Calculations on orthorhombic Ag4Al (Immm) with PET-OMAD-S (machine-learned potential) yield a lowest optical-branch frequency at the BZ center (negative for an imaginary mode) of 56.95 1/cm.
Calculations on cubic LuO6PSr2 (Fm-3m) with r2SCAN yield a lowest optical-branch frequency at the BZ center (negative for an imaginary mode) of 80.19 1/cm, a mean clamped-ion dielectric constant of 3.817, a polarization-averaged long-wavelength refractive index of 1.954 and a ne − no of 0.000.
Calculations on triclinic AgBrCl3Ga (P1) (+2% [100] uniaxial strain, lateral dimensions fixed) with PBEsol yield a lowest optical-branch frequency at the BZ center (negative for an imaginary mode) of 25.58 1/cm.
Calculations on rhombohedral NiYZn4 (R3m) (in the YPdZn4 lattice) with SevenNet-l3i5 (machine-learned potential) yield a lowest optical-branch frequency at the BZ center (negative for an imaginary mode) of 45.46 1/cm.
Calculations on monoclinic Cl2PtS2 (C2/m) with vdW-DF-cx yield a lowest optical-branch frequency at the BZ center (negative for an imaginary mode) of 104.6 1/cm.
With PET-OMAD-S (machine-learned potential), we obtain for HgGaS2 (I4/mcm) (on the lattice of InGaS2) a lowest optical-branch frequency at the BZ center (negative for an imaginary mode) of -126.3 1/cm.
Calculations on monoclinic N2O2S3 (C2/c) with rVV10 yield a lowest optical-branch frequency at the BZ center (negative for an imaginary mode) of 38.08 1/cm.
With HSE06, we obtain for trigonal AgCuF6 (P312) ([11-20], [1-100] shear strain component = +2.4%) a lowest optical-branch frequency at the BZ center (negative for an imaginary mode) of 143.1 1/cm.
With r2SCAN, we obtain for In4Al3P6As (Cm) (on the lattice of In4Al3P6Sb) a lowest optical-branch frequency at the BZ center (negative for an imaginary mode) of 60.54 1/cm, a mean clamped-ion dielectric constant of 8.896 and a polarization-averaged long-wavelength refractive index of 2.983.
Calculations on monoclinic Ge2MoTi2 (C2/m) with PET-MAD-S 1.6 (machine-learned potential) yield a lowest optical-branch frequency at the BZ center (negative for an imaginary mode) of 76.46 1/cm.
With PBEsol, we obtain for orthorhombic BaCd2S3 (Immm) (in the BaSr2S3 lattice) a lowest optical-branch frequency at the BZ center (negative for an imaginary mode) of -158.3 1/cm.
Calculations on tetragonal AuTa3Zn2 (P4/mmm) (in the Ta3CuZn2 lattice) with r2SCAN yield a lowest optical-branch frequency at the BZ center (negative for an imaginary mode) of 80.39 1/cm.
With r2SCAN, we obtain for monoclinic Pb5SnTe6 (C2/m) (+0.75% biaxial strain parallel to (100)) a lowest optical-branch frequency at the BZ center (negative for an imaginary mode) of -28.78 1/cm.
Calculations on monoclinic Ag4CaCdS4 (C2/m) with HSE06 yield a lowest optical-branch frequency at the BZ center (negative for an imaginary mode) of 36.23 1/cm.
Calculations on rhombohedral Cd2Pt3Si (R-3m) with SevenNet-0 (machine-learned potential) yield a lowest optical-branch frequency at the BZ center (negative for an imaginary mode) of -27.94 1/cm.
Calculations on monoclinic ordered Ca2SiSe3.5S0.5 (Pm) (-0.8% biaxial strain parallel to (100)) with PBEsol yield a lowest optical-branch frequency at the BZ center (negative for an imaginary mode) of 46.42 1/cm, a mean clamped-ion dielectric constant of 6.358 and a polarization-averaged long-wavelength refractive index of 2.522.
With r2SCAN+D3(BJ), we obtain for triclinic AsSSi (P-1) (ε_[100] = -1.2%, uniaxial) a lowest optical-branch frequency at the BZ center (negative for an imaginary mode) of 116.9 1/cm.
With r2SCAN+D3(BJ)-ATM, we obtain for tetragonal Ag2I4Te (I4/m) a lowest optical-branch frequency at the BZ center (negative for an imaginary mode) of 33.48 1/cm, a mean clamped-ion dielectric constant of 6.341 and a polarization-averaged long-wavelength refractive index of 2.518.
Calculations on tetragonal Ir2VZn (P4/mmm) with r2SCAN yield a lowest optical-branch frequency at the BZ center (negative for an imaginary mode) of 85.36 1/cm.
With LDA, we obtain for cubic CdCl3Li (Pm-3m) a lowest optical-branch frequency at the BZ center (negative for an imaginary mode) of -190.7 1/cm.
With PBEsol, we obtain for tetragonal CaCo2Ge2 (I4/mmm) a lowest optical-branch frequency at the BZ center (negative for an imaginary mode) of 147.6 1/cm.
Calculations on rhombohedral ordered Mg0.6Zn0.4Se (R-3m) with MACE-MPA-0 (machine-learned potential) yield a lowest optical-branch frequency at the BZ center (negative for an imaginary mode) of 40.01 1/cm.
With PBEsol, we obtain for rhombohedral ordered In0.8Al0.2As0.8Sb0.2 (R3m) ([1-100], [11-20] shear strain component = +1.5%) a lowest optical-branch frequency at the BZ center (negative for an imaginary mode) of 30.04 1/cm.
With PBEsol, we obtain for cubic Lu2Se7Zr2 (Fd-3m) a lowest optical-branch frequency at the BZ center (negative for an imaginary mode) of -87.75 1/cm.
With PBEsol, we obtain for ZnP2 (P63/mmc) (on the lattice of HgP2) (remark: doubtful) a lowest optical-branch frequency at the BZ center (negative for an imaginary mode) of -38.34 1/cm.
With LDA, we obtain for RbLiZnF6 (P312) a lowest optical-branch frequency at the BZ center (negative for an imaginary mode) of -31.96 1/cm.
With PBEsol, we obtain for trigonal Hf3P4Sc (P3m1) a lowest optical-branch frequency at the BZ center (negative for an imaginary mode) of 84.66 1/cm.
Calculations on Ti4AlC2S (P-6m2) with PET-MAD-S 1.6 (machine-learned potential) yield a lowest optical-branch frequency at the BZ center (negative for an imaginary mode) of 125.4 1/cm.
Calculations on Sc6Sn2C (Fm-3m) with SevenNet-0 (machine-learned potential) yield a lowest optical-branch frequency at the BZ center (negative for an imaginary mode) of 62.25 1/cm.
Calculations on CuIn2Bi (R3m) with SevenNet-0 (machine-learned potential) yield a lowest optical-branch frequency at the BZ center (negative for an imaginary mode) of 48.88 1/cm.
With HSE12s, we obtain for rhombohedral CuGa2La (R-3m) (in the LaAuGa2 lattice) a lowest optical-branch frequency at the BZ center (negative for an imaginary mode) of 84.21 1/cm.
With PET-OMAD-S (machine-learned potential), we obtain for orthorhombic ordered Nb0.5Ta0.5Mo2 (Cmm2) a lowest optical-branch frequency at the BZ center (negative for an imaginary mode) of 62.38 1/cm.